[r2SCAN+U+rVV10] rhombohedral Be₂Ni₃O₈ (R3̄m): K0 = 177 GPa
[PET-MAD-S 1.6 (machine-learned potential)] tetragonal ordered ThNBr₀.₂₅Cl₀.₇₅ (I4mm): K0 = 70 GPa
[DFT-r2SCAN] tetragonal Pt₂HfO₆ (P4₂/mnm): K0 = 246 GPa
[r2SCAN+rVV10] monoclinic SbSe₂ (C2/m): K0 = 26 GPa
[r2SCAN+U] monoclinic TiVO₄ (P2₁/c): K0 = 250 GPa
[DFT-r2SCAN] MgB12 (Fm-3m): K0 = 209 GPa
[r2SCAN+U+rVV10] NdCu3Fe4O12 (Im-3): K0 = 213 GPa
[r2SCAN+U] tetragonal Ca₄ZnCoSi₄O₁₄ (P4̄): K0 = 98 GPa
[DFT-r2SCAN] tetragonal LaTaSn (P4/nmm): K0 = 80 GPa
[r2SCAN+rVV10] PbFCl-type BaHBr: K0 = 35 GPa
[DFT-r2SCAN] cubic La₁₂Ni₆Ga (Im3̄): K0 = 40 GPa
[DFT-r2SCAN] MgTiN2 (I41/amd): K0 = 230 GPa
[r2SCAN+rVV10] trigonal Ge₂Te₃ (P3̄1m): K0 = 32 GPa
[DFT-HSE06] tetragonal MgAuZn₂ (I4/mmm): K0 = 86 GPa
[DFT-r2SCAN] Re12Fe17 (I-43m): K0 = 225 GPa
[DFT-r2SCAN] rhombohedral Sc₃Cu₈Ga (R3m): K0 = 121 GPa
[PET-OMat-S (machine-learned potential)] tetragonal Ti₂FeIr₂PdZn₂ (P4̄m2): K0 = 191 GPa
[DFT-r2SCAN] tetragonal La₂NbPt₃Si₄ (P4̄m2): K0 = 145 GPa
[r2SCAN+rVV10] triclinic IrV₂S₆ (P1̄): K0 = 44 GPa
[DFT-r2SCAN] rhombohedral Ca₂Rh₃As (R3̄m): K0 = 127 GPa
[DFT-r2SCAN] tetragonal LaPd₆Te₂ (I4mm): K0 = 92 GPa
[DFT-r2SCAN] Ba2GaSi (Amm2): K0 = 28 GPa
[r2SCAN+rVV10] trigonal SiI₂ (P3̄m1): K0 = 19 GPa
[DFT-r2SCAN] La2Ni4GaSi3 (P-4m2): K0 = 126 GPa